Within r²SCAN with HSE06 band edges, Al on Zn's site in BaZnAsF in P4/nmm (in the growth that favours it most) (remark: further charges may be stable) is found to have a formation energy for EF in the middle of the band gap of -0.27 eV.

Within r²SCAN+rVV10, C18H12MnNO7 in P-1, No. 2 is found to have an energy above hull (E_hull) of 301 meV atom⁻¹, a cohesive energy (E_coh) of 5.31 eV per atom and a mass per unit volume of 1.63 g/cc.